First-principles data

With r2SCAN+SOC, we obtain for holes in Ca2WO5 (C2) a Seebeck coefficient S at T = 900 K and doping concentration 1e+18 cm⁻³ of 819 μV/K, a Seebeck coefficient S at T = 900 K and doping concentration 1e+19 cm⁻³ of 621 μV/K, a Seebeck coefficient S at T = 900 K and doping concentration 1e+20 cm⁻³ of 423 μV/K and a Seebeck coefficient S at T = 900 K and doping concentration 1e+21 cm⁻³ of 227 μV/K.
With r2SCAN+rVV10, we obtain for K5AuP2 (P6_3/mmc) a first-neighbor distance r(Au–P) of 2.38 Å, a first-neighbor distance r(K–P) of 3.19 Å and a first-neighbor distance r(K–Au) of 3.23 Å.
Calculations on Al0.25Ga0.75As/Al0.875Ga0.125As on Al0.875Ga0.125As(001) with HSE06+SOC yield an electron barrier from Al0.25Ga0.75As into Al0.875Ga0.125As of 0.00982 eV, a hole barrier from Al0.25Ga0.75As into Al0.875Ga0.125As of 0.375 eV, a theoretical band gap Eg of Al0.25Ga0.75As of 1.60 eV and a theoretical band gap Eg of Al0.875Ga0.125As of 1.98 eV.
With DFT-r2SCAN, we obtain for O on As's site next to Te on As's site in zinc-blende GaAs (F-43m) a lowest calculated energy vs. the NN pair (charge +2, separation 5.67 Å) of -0.01 eV.